Calculated properties

Crystal; Symmetry; Case; Functional; Remark; Result
chalcopyrite MgSiAs2; I-42d; interstitial silicon; r2SCAN with HSE06 band edges; further charges may be stable; "zero-phonon energy for electron capture at a centre of charge +2 1.16 eV; Franck–Condon relaxation energy on electron trapping by the +2 charge state 0.56 eV; mean phonon energy Eph for capture of an electron by the +2 charge state 14 meV; Huang–Rhys factor S (lower bound, electron capture, q = +2) 41.6; classical electron capture barrier for charge state +2 0.16 eV; vertical emission energy for radiative electron capture by the +2 state 0.60 eV"
ZnScRhO4; Imma; holes; r2SCAN with spin–orbit coupling; The undoped crystal's own electrons and holes change the coefficient by 10 μV/K or more up to 10¹⁸ per cm³ at 900 K, and the second set's often at heavier doping and lower temperature too. Those values hang on the gap, and on giving electrons and holes the same relaxation time. r2SCAN usually makes a gap too narrow. HSE06 gives these bands a gap of 2.66 eV; "Seebeck coefficient (1e+18 cm⁻³ doping, 600 K) 713 μV/K; Seebeck coefficient (1e+19 cm⁻³ doping, 600 K) 515 μV/K; Seebeck coefficient (1e+20 cm⁻³ doping, 600 K) 320 μV/K; Seebeck coefficient (1e+21 cm⁻³ doping, 600 K) 152 μV/K"